{"formula": "RbLiCl₂", "sg": "Cmcm, No. 63", "xc": "r2SCAN+D3(BJ)", "cell volume (16 atoms) [Å³]": 417.0, "volume per atom [Å³]": 26.06}
{"formula": "InAl₄Sb₅", "sg": "R3m, No. 160", "xc": "DFT (PBEsol)", "cell volume (hexagonal axes) [Å³]": 906.2, "number of formula units Z": 3}
{"formula": "ZrCrSb", "sg": "Pnma, No. 62", "xc": "PET-OMat-S (machine-learned potential)", "cell volume [Å³]": 230.6, "number of formula units Z": 4, "volume per atom [Å³]": 19.22}
{"formula": "Li₃Ga₂", "sg": "R-3m, No. 166", "xc": "DFT (PBE)", "cell volume (hexagonal axes) [Å³]": 232.3, "number of formula units Z": 3}